DFT results

Co2SiP (No. 14) was studied in r2SCAN, where its cell volume (Z = 4) equals 181.1 Å³.

La3ScO6 (R-3) was studied in SevenNet-l3i5 (machine-learned potential), where its volume of the conventional unit cell (hexagonal axes) equals 1005 Å³ and its number of formula units Z equals 6.

Within r2SCAN+rVV10, niobium nickel germanide (NbNiGe) (No. 139) is found to have a unit cell volume of 169.6 Å³, a number of atoms in the cell of 12 and a volume per atom of 14.13 Å³.

Within RPBE, LuNi2B2C (No. 139) is found to have a unit-cell volume (12 atoms) of 130.7 Å³.

Li2AgSn (F-43m) was studied in WC, where its volume of the conventional unit cell (Z = 4) equals 275.8 Å³.

Within r2SCAN, thallium titanium oxide (Tl4TiO4) (No. 127) is found to have a cell volume V (18 atoms) of 432.0 Å³.

Pd8Si3Ge (No. 107) was studied in HISS, where its unit cell volume equals 349.9 Å³, its number of formula units Z equals 2 and its volume per atom equals 14.58 Å³.

Within SCAN+rVV10, hafnium zirconium selenide (HfZrSe10) (No. 38) is found to have a volume of the unit cell of 625.1 Å³, a number of formula units Z of 2 and a volume per atom of 26.05 Å³.

scheelite-type EuWO4 was studied in PBE+U, where its unit-cell volume (24 atoms) equals 341.8 Å³.

KScSi2O6 (No. 15) was studied in PBE, where its cell volume V equals 498.0 Å³ and its number of atoms in the cell equals 40.

Within MS2, NaBO2 (No. 167) is found to have a conventional cell volume (hexagonal axes) of 772.6 Å³ and a number of atoms in the cell of 72.

TiNb3SSe7 (No. 156) was studied in optB88-vdW, where its unit-cell volume equals 268.6 Å³ and its number of formula units Z equals 1.

Within PBEsol, SnBiSbS4 (No. 119) is found to have a cell volume V (Z = 2) of 346.8 Å³ and a volume per atom of 24.77 Å³.

Within r2SCAN, ScTi5N6 (C2/m) is found to have a volume of the conventional unit cell of 233.8 Å³ and a number of atoms in the cell of 24.

Au was studied in PBEsol, where its cell volume (4 atoms) equals 67.99 Å³.

Within vdW-DF-cx, Sb2TeS (No. 11) is found to have a unit-cell volume of 231.5 Å³ and a number of formula units Z of 2.

Within r2SCAN, Na4CuMo3O12 (P-1) is found to have a conventional cell volume of 1130 Å³, a number of formula units Z of 4 and a volume per atom of 14.13 Å³.

Within r2SCAN+SOC, titanium rhodium silicide (TiRh2Si) (No. 69) is found to have a volume of the unit cell (16 atoms) of 217.5 Å³ and a volume per atom of 13.59 Å³.

Within PBE+U, the Gd-Pr-Ni compound Gd2Pr3Ni2 (No. 15) is found to have a volume of the unit cell (Z = 4) of 775.9 Å³.

the Sr-Hg compound SrHg5 (No. 12) was studied in r2SCAN, where its cell volume V (Z = 2) equals 316.7 Å³.

MgGeO2(OH)2 (No. 43) was studied in HSE06+D3, where its unit cell volume (64 atoms) equals 485.1 Å³.

Within PBEsol, cesium tin fluoride (CsSnF3) (No. 221) is found to have a volume of the conventional unit cell (Z = 1) of 104.2 Å³.

lithium silver chloride (Li4AgCl5) (No. 160) was studied in PET-MAD-S 1.6 (machine-learned potential), where its unit cell volume (hexagonal axes) equals 649.0 Å³ and its number of formula units Z equals 3.

the Hf-Ti-Zn-Ga compound HfTiZnGa (No. 119) was studied in r2SCAN, where its conventional cell volume equals 133.4 Å³ and its number of formula units Z equals 2.

Within r2SCAN+rVV10, Hf4CO (No. 164) is found to have a unit-cell volume of 94.26 Å³ and a number of formula units Z of 1.

PbHfO3 (Amm2) was studied in r2SCAN, where its unit-cell volume (Z = 2) equals 141.8 Å³.

the Ba-Mg-Ga compound BaMg4Ga (No. 51) was studied in r2SCAN, where its unit cell volume equals 327.7 Å³, its number of formula units Z equals 2 and its volume per atom equals 27.31 Å³.

Within r2SCAN+U, Ca5Mn4O10 (C2/m) is found to have a cell volume V of 487.2 Å³, a number of formula units Z of 2 and a volume per atom of 12.82 Å³.

Within PET-MAD-S 1.6 (machine-learned potential), CsO (Immm) is found to have a unit-cell volume (8 atoms) of 210.0 Å³ and a volume per atom of 26.25 Å³.

Within rigid-ion Morse (force field), ZrTiSi2O8 (No. 143) is found to have a unit cell volume of 240.0 Å³ and a number of formula units Z of 1.

Within PBEsol, cesium lead tin bromide (Cs2PbSnBr6) (No. 139) is found to have a conventional cell volume (Z = 2) of 789.2 Å³ and a volume per atom of 39.46 Å³.

copper iron scandium oxide (CuFeSc2O6) (No. 73) was studied in r2SCAN+U, where its volume of the conventional unit cell (Z = 8) equals 896.0 Å³.